Computed values

When SnY<sub>3</sub>N<sub>2</sub> in P6<sub>3</sub>/mmc is calculated with r²SCAN+rVV10, the total magnetic moment is 0.00 μB/formula unit.
When GaMnSe<sub>2</sub>Br in P2/m is calculated with LDA (remark: not the ground state), the total magnetic moment is 4.52 μB/formula unit.
When Sr<sub>2</sub>Cs<sub>3</sub>H<sub>7</sub> in I4/mmm is calculated with HSEsol, the total magnetic moment is 0.00 μB/formula unit.
When CrSc<sub>3</sub>O<sub>6</sub> in R-3 is calculated with r²SCAN (remark: the magnetic order is undecided), the total magnetic moment is 0.00 μB/formula unit.
When K<sub>2</sub>As<sub>4</sub>O<sub>7</sub> in C2 is calculated with GGA-PBEsol, the total magnetic moment is 0.00 μB/formula unit.
When C10H8Cl2CuI2N2 in P-1 is calculated with r²SCAN-L (remark: other calculations of this phase find no net moment), the total magnetic moment is 1.0 μB/formula unit.
When TlFe3O6 in P2/c is calculated with PBE+U, the total magnetic moment is 0.00 μB/formula unit.
When NbTaIn<sub>2</sub>O<sub>6</sub> in Imm2 is calculated with r²SCAN, the total magnetic moment is 0.00 μB/formula unit.
When YMn2Si2 in Fmmm is calculated with r²SCAN+rVV10 (remark: another spin order may be lower), the total magnetic moment is 4.42 μB/formula unit.
When Au<sub>2</sub>Pd<sub>6</sub>Ni in C2/m is calculated with r²SCAN, the total magnetic moment is 2.60 μB/formula unit.
When Pd4CuGaAs in P4/mmm is calculated with r²SCAN, the total magnetic moment is 0.00 μB/formula unit.
We ran r²SCAN+rVV10 on SnRuMg<sub>3</sub> in R-3m and found that its total magnetic moment is 0.00 μB/formula unit.
When Sc<sub>4</sub>NaP<sub>4</sub> in P4/nmm is calculated with r²SCAN, the total magnetic moment is 0.00 μB/formula unit.
We ran r²SCAN+U on V<sub>4</sub>LiOF<sub>11</sub> in P1 and found that its total magnetic moment is 8.00 μB/formula unit.
We ran HSE06 on AgSrAsO<sub>4</sub> in P2<sub>1</sub> and found that its total magnetic moment is 0.00 μB/formula unit.
When gamma''-Ni<sub>3</sub>Nb in I4/mmm is calculated with r²SCAN, the total magnetic moment is 0.00 μB/formula unit.